We ran Boltzmann equation in r²SCAN+rVV10 on rhombohedral ReSnO<sub>3</sub> (R-3) (temperature: 300) and found that its mean lattice thermal conductivity in r2SCAN with dispersion forces at 300 K is 10.3 W/(m K), its lattice thermal conductivity in its worst direction at 300 K by the Boltzmann equation in r2SCAN is 3.24 W/(m K), its ratio of the best direction's lattice thermal conductivity to the worst's at 300 K by the Boltzmann equation in r2SCAN is 4.27, its mean width of the phonons, as a share of their frequency, at 300 K by the Boltzmann equation in r2SCAN is 0.80 % and its share of the lattice thermal conductivity that is tunnelling between modes at 300 K by the Boltzmann equation in r2SCAN is 1.00 %.

We ran Boltzmann equation in r²SCAN+rVV10 on Be2GeS4 (I-4) (temperature: 300) and found that its mean lattice thermal conductivity in r2SCAN with dispersion forces at 300 K is 24.8 W/(m K), its lattice thermal conductivity in its worst direction at 300 K by the Boltzmann equation in r2SCAN is 23.41 W/(m K), its ratio of the best direction's lattice thermal conductivity to the worst's at 300 K by the Boltzmann equation in r2SCAN is 1.09, its mean width of the phonons, as a share of their frequency, at 300 K by the Boltzmann equation in r2SCAN is 0.55 % and its share of the lattice thermal conductivity that is tunnelling between modes at 300 K by the Boltzmann equation in r2SCAN is 0.28 %.

When 2H-TaLiSe<sub>2</sub> (temperature: 300) is calculated with Boltzmann equation in r²SCAN+rVV10, the mean lattice thermal conductivity in r2SCAN with dispersion forces at 300 K is 9.9 W/(m K), the lattice thermal conductivity in its worst direction at 300 K by the Boltzmann equation in r2SCAN is 3.56 W/(m K), the ratio of the best direction's lattice thermal conductivity to the worst's at 300 K by the Boltzmann equation in r2SCAN is 3.69, the mean width of the phonons, as a share of their frequency, at 300 K by the Boltzmann equation in r2SCAN is 1.98 % and the share of the lattice thermal conductivity that is tunnelling between modes at 300 K by the Boltzmann equation in r2SCAN is 0.78 %.

In the lab, BAs (F-43m) shows a thermal conductivity of 1300 W/(m K) (cubic). When cubic BAs (temperature: 300) is calculated with Boltzmann equation in r²SCAN+rVV10, the mean lattice thermal conductivity in r2SCAN with dispersion forces at 300 K is 1427.70 W/(m K), the lattice thermal conductivity in its worst direction at 300 K by the Boltzmann equation in r2SCAN is 1427.65 W/(m K), the ratio of the best direction's lattice thermal conductivity to the worst's at 300 K by the Boltzmann equation in r2SCAN is 1.00, the mean width of the phonons, as a share of their frequency, at 300 K by the Boltzmann equation in r2SCAN is 0.03 % and the share of the lattice thermal conductivity that is tunnelling between modes at 300 K by the Boltzmann equation in r2SCAN is 0.04 %.